tetragonal manganese nickel beryllium silicide MnNi6Be3Si2 (No. 123) | DFT-r2SCAN | conventional cell volume: 120.2 Å³ | number of atoms in the cell: 12 | volume per atom: 10.02 Å³
orthorhombic Cu2O7Se2 (No. 32) | r2SCAN+rVV10 | volume of the unit cell (22 atoms): 267.5 Å³ | volume per atom: 12.16 Å³
RbPdF6 (R-3m) | DFT-r2SCAN | conventional cell volume (hexagonal axes, Z = 3): 374.8 Å³
hexagonal SrKSiO3F (No. 187) | DFT-PBEsol | cell volume V (Z = 1): 126.4 Å³ | volume per atom: 18.06 Å³
hexagonal cesium lutetium oxide CsLuO2 (No. 194) | DFT-HSE06 | volume of the conventional unit cell (Z = 2): 141.7 Å³
Li9Cr2F15 (C2/m) | r2SCAN+U | volume of the conventional unit cell: 488.3 Å³ | number of formula units Z: 2
rhombohedral CdK2GeCl6 (No. 146) | DFT-PBEsol | conventional cell volume (hexagonal axes): 805.4 Å³ | number of formula units Z: 3
tetragonal technetium rhodium silicide Tc2RhSi2 (No. 139) | DFT-PBEsol | cell volume V (Z = 2): 129.1 Å³ | volume per atom: 12.91 Å³
rhombohedral WTl3O3F3 (No. 146) | DFT (LDA) | unit cell volume (hexagonal axes, 30 atoms): 505.8 Å³
wurtzite CdS | WC | volume of the conventional unit cell (Z = 2): 98.05 Å³ | volume per atom: 24.51 Å³
B4CN4 (P3m1) | r2SCAN+rVV10 | conventional cell volume (Z = 4): 210.6 Å³ | volume per atom: 5.850 Å³
trigonal chromium niobium hafnium nitride Cr3NbHf2N6 (No. 156) | DFT-PBEsol | cell volume V (Z = 1): 117.7 Å³
ScZr3O (Pm-3m) | PET-OMAD-S (machine-learned potential) | cell volume V: 90.87 Å³ | number of atoms in the cell: 5 | volume per atom: 18.17 Å³
cubic RbAu intermetallic (No. 218) | DFT-r2SCAN | cell volume V: 2326 Å³ | number of atoms in the cell: 64
monoclinic niobium iron selenide NbFeSe2 (No. 14) | rVV10 | unit cell volume: 326.2 Å³ | number of atoms in the cell: 16 | volume per atom: 20.39 Å³
CoGe (Pm-3m) | revPBE | unit cell volume (Z = 1): 25.58 Å³
rhombohedral tantalum niobium nitride TaNb2N3 (No. 155) | DFT-r2SCAN | unit-cell volume (hexagonal axes, Z = 3): 195.2 Å³ | volume per atom: 10.85 Å³
kesterite Cu2ZnGeS4 (I-4) | DFT (LDA) | volume of the conventional unit cell (16 atoms): 283.4 Å³ | volume per atom: 17.71 Å³
orthorhombic Sn6TeSe (No. 25) | PET-OMAD-S (machine-learned potential) | conventional cell volume: 443.9 Å³ | number of formula units Z: 2
tetragonal magnesium nickel oxide MgNiO2 (No. 123) | DFT (LDA) (remark: doubtful) | cell volume V: 34.16 Å³ | number of formula units Z: 1 | volume per atom: 8.539 Å³
orthorhombic potassium copper sulfide KCuS (No. 63) | DFT-r2SCAN | conventional cell volume (12 atoms): 257.6 Å³
BaZrTe3 (Pnma) | r2SCAN+rVV10 | unit cell volume (Z = 4): 689.0 Å³
tetragonal palladium tin telluride Pd6SnTe2 (No. 107) | DFT-PBEsol | unit-cell volume: 331.9 Å³ | number of atoms in the cell: 18
monoclinic cobalt selenide Co3Se4 (No. 12) | DFT-PBE | unit cell volume (14 atoms): 225.9 Å³
tetragonal Co4Pd5 intermetallic (No. 139) | DFT-r2SCAN | unit cell volume: 239.4 Å³ | number of formula units Z: 2 | volume per atom: 13.30 Å³
orthorhombic Ca6Ag5Sn intermetallic (No. 71) | DFT-r2SCAN | volume of the unit cell: 613.4 Å³ | number of formula units Z: 2
orthorhombic tantalum tungsten silicide TaWSi2 (No. 38) | DFT (LDA) | volume of the unit cell (8 atoms): 114.5 Å³
WC-type ZrTe | revTPSS | volume of the unit cell (Z = 1): 47.19 Å³ | volume per atom: 23.59 Å³
trigonal CF2O3S2 (No. 152) | r2SCAN+D3(BJ) | conventional cell volume: 320.9 Å³ | number of atoms in the cell: 24
orthorhombic cesium potassium manganese oxide Cs2KMn2O4 (No. 63) | PBE+U | unit cell volume (Z = 4): 798.8 Å³ | volume per atom: 22.19 Å³
orthorhombic HgNO3I (No. 62) | r2SCAN+D4 | cell volume (Z = 4): 491.0 Å³
monoclinic Co15SiB16 (No. 8) | DFT-r2SCAN | cell volume V (64 atoms): 489.6 Å³